Task: estimate the r2SCAN+rVV10 result for GaSr$_2$SiP (space group No. 11) (temp. 300 K).
Answer: frequency below which heat is carried in 100 nm grains (50%) 66 cm-1 and frequency below which heat is carried in 100 nm grains (90%) 123 cm-1

Task: estimate the DFT (r2SCAN) result for Sr$_2$MgB$_2$O$_6$ (space group No. 12) (temp. 300 K).
Answer: frequency below which heat is carried in 100 nm grains (50%) 88 cm-1 and frequency below which heat is carried in 100 nm grains (90%) 287 cm-1

Task: estimate the DFT (r2SCAN) result for strontium metaborate (space group No. 14) (temp. 600 K).
Answer: frequency below which heat is carried in 100 nm grains (50%) 109 cm-1 and frequency below which heat is carried in 100 nm grains (90%) 645 cm-1

Task: estimate the r2SCAN+rVV10 result for ordered Sr$_{0.25}$Ca$_{0.75}$Se (space group No. 123) (temp. 600 K).
Answer: frequency below which heat is carried in 100 nm grains (50%) 85 cm-1 and frequency below which heat is carried in 100 nm grains (90%) 132 cm-1

Q: What does DFT (r2SCAN) give for K2NiF4-type Rb2MgF4 (space group I4/mmm) (at 300 K)?
A: The frequency below which heat is carried in 100 nm grains (50%) is 67 cm-1 and the frequency below which heat is carried in 100 nm grains (90%) is 305 cm-1.

Task: estimate the r2SCAN+U result for NiMgGe$_2$O$_6$ (space group No. 15) (temp. 600 K).
Answer: frequency below which heat is carried in 100 nm grains (50%) 75 cm-1 and frequency below which heat is carried in 100 nm grains (90%) 229 cm-1

Task: estimate the r2SCAN+rVV10 result for GdSI (space group Pmmn) (at 300 K).
Answer: frequency below which heat is carried in 100 nm grains (50%) 61 cm-1 and frequency below which heat is carried in 100 nm grains (90%) 234 cm-1

Task: estimate the r2SCAN+U result for CoMgF$_4$ (space group No. 109) (temp. 600 K).
Answer: frequency below which heat is carried in 100 nm grains (50%) 104 cm-1 and frequency below which heat is carried in 100 nm grains (90%) 275 cm-1

Task: estimate the DFT (r2SCAN) result for rubidium metatitanate (space group No. 64) (temp. 300 K).
Answer: frequency below which heat is carried in 100 nm grains (50%) 51 cm-1 and frequency below which heat is carried in 100 nm grains (90%) 343 cm-1

Q: What does DFT (r2SCAN) give for Mg$_4$Bi$_2$O$_9$ (space group No. 165) (temp. 600 K)?
A: The frequency below which heat is carried in 100 nm grains (50%) is 64 cm-1 and the frequency below which heat is carried in 100 nm grains (90%) is 215 cm-1.

Task: estimate the r2SCAN+U result for VNiMg$_{30}$O$_{32}$ (space group No. 123) (temp. 600 K).
Answer: frequency below which heat is carried in 100 nm grains (50%) 150 cm-1 and frequency below which heat is carried in 100 nm grains (90%) 393 cm-1

Task: estimate the DFT (r2SCAN) result for zinc(II) sulfide (space group No. 156) (temp. 300 K).
Answer: frequency below which heat is carried in 100 nm grains (50%) 74 cm-1 and frequency below which heat is carried in 100 nm grains (90%) 142 cm-1